Calculations on monoclinic NaNiCoF6 in No. 8 with r2SCAN+U yield a calculated band gap of 1.9 eV. With r²SCAN, we obtain for tetragonal Lu2VPO8 in No. 119 a calculated band gap of 3.4 eV. With GGA-PBE, we obtain for LaNi2Si2 in I4/mmm a formation energy of -0.8 eV atom⁻¹. Calculations on monoclinic CsHfF5 in No. 12 with r²SCAN (remark: without LO-TO splitting) yield a highest optical phonon frequency at Γ of 605 cm-1. With HSE, we obtain for monoclinic AgC5N6H3 in No. 14 a calculated band gap of 2.6 eV. Calculations on TaIrCo2 in P4/mmm with SevenNet-l3i5 (machine-learned potential) (remark: without LO-TO splitting) yield a highest optical phonon frequency at Γ of 211 cm-1. With r²SCAN, we obtain for monoclinic Cu3VO5Cl in No. 8 a D_calc of 4.07 g/cm³, a signed distance to the hull of all other phases (positive above) of 36 meV/atom, an atomization energy per atom of 4.53 eV atom⁻¹ and a D(EF) of 0.35 per eV per atom. Calculations on orthorhombic Ag2PdCl6 in No. 58 with HSE yield a calculated direct band gap of 1.06 eV. Calculations on monoclinic La2BrCl2 in No. 12 with HSE yield a calculated direct band gap of 0.88 eV. With Tersoff (force field), we obtain for hexagonal SiGe in No. 187 ((0001)-plane biaxial strain: +3.6%) a volume of 23 Å³/atom. Calculations on orthorhombic AgBaYTe3 in No. 63 with r²SCAN yield a D_calc of 6.05 g/cm³, a signed distance to the hull of all other phases (positive above) of -26 meV/atom and an atomization energy per atom of 4.13 eV atom⁻¹. Calculations on tetragonal RaYbSbH in No. 129 with HSE yield a calculated band gap of 0.8 eV. With r²SCAN, we obtain for hexagonal ScPt2Ge in No. 194 a volume of 17 Å³/atom. Calculations on hcp Li with RPBE yield an in-plane ρλ product of 10.17 10⁻¹⁶ Ω m² and an out-of-plane (c-axis) ρλ product of 9.558 10⁻¹⁶ Ω m². With r2SCAN+D3(BJ), we obtain for trigonal Ga4Se3S in No. 156 a calculated band gap of 1.6 eV. Calculations on cubic AcP in No. 225 with HSEsol yield a total magnetic moment per atom of 0.0 μB per atom.